half-Heusler TbPtSb
functional: PBEsol+U+SOC
remark: other calculations of this phase find no net moment
magnetic moment: 5.94 μB/formula unit